Calculated properties

SrCoRuO$_{5}$ [P2$_{1}$/c] was studied in time-dependent r²SCAN, where its energy of the dominant peak in the electron energy-loss spectrum from time-dependent DFT equals 31.9 eV.